SOGGA run on cubic YbCo2 [Fd-3m] (remark: doubtful) finished: unit cell volume = 322.9 Å³, number of atoms in the cell = 24
PET-OMAD-S (machine-learned potential) run on rhombohedral ZnGeAs2 [R3m] finished: unit cell volume (hexagonal axes) = 271.5 Å³, number of formula units Z = 3
PET-MAD-S 1.6 (machine-learned potential) run on cubic ZrC finished: unit cell volume = 105.4 Å³, number of atoms in the cell = 8
PET-OMAD-S (machine-learned potential) run on hexagonal Zr4GeC2S [P-6m2] finished: unit cell volume (Z = 1) = 124.7 Å³, volume per atom = 15.59 Å³